First-principles data

ThCu3 [P63/mmc] | r2SCAN meta-GGA | density ρ: 9.83 g cm⁻³ | energy relative to competing phases: 78 meV atom⁻¹ | energy of cohesion: 4.49 eV/atom | density of states at the Fermi energy: 0.48 per eV per atom
rhombohedral lithium niobium oxide Li7NbO6 [R3] | r2SCAN meta-GGA | density ρ: 3.08 g cm⁻³ | energy relative to competing phases: 39 meV atom⁻¹ | energy of cohesion: 4.79 eV/atom
triclinic BiSb3O6 [P-1] | r2SCAN meta-GGA | density ρ: 6.42 g cm⁻³ | energy relative to competing phases: 10 meV atom⁻¹ | energy of cohesion: 4.08 eV/atom
orthorhombic tantalum zirconium vanadium nitride TaZrV2N4 [Pmm2] | r2SCAN meta-GGA | density ρ: 8.816 g cm⁻³ | average nearest-neighbor distance: 2.136 angstrom | lattice parameter a: 2.904 angstrom | unit cell dimension b: 5.557 angstrom | unit-cell parameter c: 5.020 angstrom | mean bond length between the Zr site and its 6 nearest neighbours: 2.226 angstrom
tetragonal intermetallic V2MnIn5 [P4/mbm] | r2SCAN meta-GGA | density ρ: 7.57 g cm⁻³ | energy of cohesion: 3.07 eV/atom | density of states at the Fermi energy: 0.495 per eV per atom
pyrochlore Lu2V2O7 | r2SCAN+U | density ρ: 7.71 g cm⁻³ | energy relative to competing phases: 35 meV atom⁻¹
monoclinic HfZr2S2Te3Se [Cm], Cm configuration, 38% heteroatomic pairs | r2SCAN+D3(BJ) | density ρ: 6.001 g cm⁻³ | average nearest-neighbor distance: 2.676 angstrom
orthorhombic magnesium boride MgB4 [Pnma] | r2SCAN meta-GGA | density ρ: 2.53 g cm⁻³ | energy relative to competing phases: -7 meV atom⁻¹ | energy of cohesion: 5.47 eV/atom [measured: density = 2.495 g/cm³ (pycnometry)]